crystal; space group; functional; result
La8AgZn2; C2/m; r2SCAN; "hull distance 19 meV/atom; cohesive energy 3.55 eV atom⁻¹; DOS at the Fermi level 0.87 per eV per atom; bare electronic specific heat coefficient γ 22.7 mJ/(mol K²); theoretical density 6.47 g cm⁻³"
Ni₂Mg₃Y₂; #12; r2SCAN; "hull distance 19 meV/atom; cohesive energy 3.47 eV atom⁻¹; DOS at the Fermi level 0.61 per eV per atom; bare electronic specific heat coefficient γ 10.08 mJ/(mol K²); theoretical density 4.18 g cm⁻³"
Mg16PdAl12; R3m; r2SCAN; "hull distance 37 meV/atom; cohesive energy 2.63 eV atom⁻¹; DOS at the Fermi level 0.34 per eV per atom; bare electronic specific heat coefficient γ 23.2 mJ/(mol K²); theoretical density 2.43 g cm⁻³"
CoIrGaAl; F-43m; r2SCAN; "hull distance 37 meV/atom; cohesive energy 5.15 eV atom⁻¹; DOS at the Fermi level 0.23 per eV per atom; bare electronic specific heat coefficient γ 2.20 mJ/(mol K²); theoretical density 11.27 g cm⁻³; ΔE_f with SOC -0.564 eV atom⁻¹"